Computed values

* NaSnAs (P63mc): rev-vdW-DF2 lowest optical phonon at the zone centre (negative if imaginary) 35.01 cm⁻¹
* trigonal IrCs$_{2}$F$_{6}$ (P$\bar{3}$m1, No. 164): r2SCAN meta-GGA energy above hull 0.0 meV/atom, cohesive energy 3.98 eV/atom, density 5.65 g/cm³, formation energy with spin-orbit coupling -2.474 eV/atom
* tetragonal C$_{12}$H$_{16}$AgBF$_{4}$N$_{4}$O$_{2}$ (P$\bar{4}$, No. 81): r²SCAN+rVV10 shifted to the HSE06 gap onset of direct absorption at 1 per μm 6.62 eV, theoretical onset above band gap 0.03 eV, onset of direct absorption at 10 per μm 6.73 eV, direct absorption at 589 nm 0.00 per μm, efficiency of an ideal solar cell 0.5 μm thick by direct absorption 0.0 %
* monoclinic ZnHg$_{2}$Cd$_{3}$SbSe$_{5}$ (Cm, No. 8), large pair separation: r2SCAN meta-GGA lattice constant a 14.86 Å, lattice constant b 8.532 Å, lattice constant c 13.11 Å, shortest distance between the two Sb atoms 5.993 Å
* triclinic C$_{40}$H$_{24}$F$_{4}$N$_{2}$O$_{8}$Ru$_{2}$ (P$\bar{1}$, No. 2): r²SCAN+rVV10 states at the Fermi level per eV per atom of its element (N 2p) 0.34, states at the Fermi level per eV per atom of its element (H 1s) 0.00, states at the Fermi level per eV per atom of its element (Ru 4d) 2.27, states at the Fermi level per eV per atom of its element (C 2p) 0.027, states at the Fermi level per eV per atom of its element (O 2p) 0.12, states at the Fermi level per eV per atom of its element (F 2p) 0.00
* monoclinic Ga$_{4}$In$_{2}$Ag$_{5}$ (C2/m, No. 12): r2SCAN meta-GGA reflectance (450 nm) 76 %, reflectance (550 nm) 77 %, reflectance (633 nm) 78 %, reflectance (650 nm) 78 %
* NASICON-type TlTi$_{2}$P$_{3}$O$_{12}$, 300 K: r2SCAN meta-GGA frequency below which heat is carried (50%) 147 cm-1, frequency below which heat is carried (90%) 382 cm-1
* tetragonal ZnCoPtZr (I$\bar{4}$m2, No. 119): r2SCAN meta-GGA formation energy -0.6 eV per atom
* TaGeAs (P4/nmm): DFT (PBEsol) bulk modulus 161 GPa
* RbScGeCl6 (P312): G0W0+BSE binding energy of the lowest direct exciton 1.302 eV, energy of the lowest bright exciton 4.524 eV, refractive index at 589 nm with excitons 1.847
* PdPt5 (P4/mmm): r2SCAN meta-GGA elastic constant (C11) 345 GPa, elastic constant (C12) 190 GPa, elastic constant (C13) 216 GPa, elastic constant (C33) 297 GPa, elastic constant (C66) 44.1 GPa
* NbP2S6 (P1): r²SCAN+rVV10 electron mass (at 12° from [101]) 1.2 m_e, electron mass (at 20° from [11−1]) 1.8 m_e, electron mass (at 19° from [1−1−1]) 3.7 m_e